1. Sc5C (scandium carbide) (R-3m, rhombohedral): r²SCAN Sc–C nearest-neighbor distance 2.28 angstrom, distance between nearest scandium atoms 3.11 angstrom
2. Rb2Ac2USe6 (rubidium actinium uranium selenide) (C2/m, monoclinic): r2SCAN+rVV10 U–Se nearest-neighbor distance 2.85 angstrom, Ac–Se nearest-neighbor distance 3.09 angstrom, Rb–Se nearest-neighbor distance 3.46 angstrom
3. KCa2NpO6 (potassium calcium neptunium oxide) (R3, rhombohedral): r²SCAN Np–O nearest-neighbor distance 2.00 angstrom, Ca–O nearest-neighbor distance 2.28 angstrom, K–O nearest-neighbor distance 2.56 angstrom
4. Na3LiNiSeO6 (C2, monoclinic): r2SCAN+U Se–O nearest-neighbor distance 1.82 angstrom, Ni–O nearest-neighbor distance 2.08 angstrom, Li–O nearest-neighbor distance 2.12 angstrom, Na–O nearest-neighbor distance 2.26 angstrom